- RbAt (Fm-3m): r2SCAN shifted to the HSE06 gap + SOC photon energy at which the direct absorption coefficient reaches 10 μm⁻¹ 4.41 eV, coefficient of direct absorption for 589 nm light 0.00 per μm, photovoltaic efficiency limit of a 0.5 μm film from direct optical transitions 3.1 %